r2SCAN+rVV10 predicts that Ag2 Br5 Pt1 (#63) has a plasma frequency of 2.68 eV, an rms electron group velocity at E_F of 11.2 ×10⁵ m/s, an electrical resistivity times electron MFP of 76.2 ×10⁻¹⁶ Ω m², a lowest Drude plasma frequency of 0.18 eV, a highest plasma frequency ω_p in any direction of 4.64 eV and a ρ_0λ along the best axis of 25.5 ×10⁻¹⁶ Ω m².

GGA-PBEsol predicts that Hg2 Pb1 Se4 Zn1 (#6) (remark: doubtful: it relaxed to a cell whose proportions differ from the given one's by over 8%) has a lowest zone-center optical phonon frequency (negative if imaginary) of 13.60 cm-1.

r²SCAN predicts that EuGdV2O8 (I-4m2) has a nearest-neighbour bond length d(V–O) of 1.71 angstrom, a nearest-neighbour bond length d(Eu–O) of 2.35 angstrom and a nearest-neighbour bond length d(Gd–O) of 2.35 angstrom.

HSE predicts that Bi1 In2 S6 Sb1 (#31) has a theoretical VBM–CBM gap of 2.22 eV.

r2SCAN+U predicts that Cr2 Ge1 Ni1 O6 (#146) (temperature: 300) (remark: without scattering by spins) has a lattice thermal conductivity along the most conductive direction at 300 K (BTE, r2SCAN+U) of 23.98 W/(m·K), an orientation-averaged κ_ph at 300 K with all elements monoisotopic (Boltzmann transport, r2SCAN with a Hubbard U correction) of 24.27 W/(m·K), a lattice thermal conductivity along the a axis at 300 K from the Boltzmann transport equation with r2SCAN+U of 23.61 W/(m·K), a lattice thermal conductivity along the b axis at 300 K (BTE, r2SCAN+U) of 23.61 W/(m·K) and a lattice thermal conductivity along the c axis at 300 K (BTE, r2SCAN+U) of 23.98 W/(m·K).

r²SCAN predicts that Ge8 Ni13 Zn1 (#152) has a mean atomic volume of 12.0 Å3/atom.

r²SCAN predicts that C1 Ge1 Si6 (#160) has a lowest zone-center optical phonon frequency (negative if imaginary) of 91.31 cm-1.

GGA-PBEsol gives Ti2ON (P-62m) (2 + 2 superlattice) a mean atomic volume of 10.2 Å3/atom.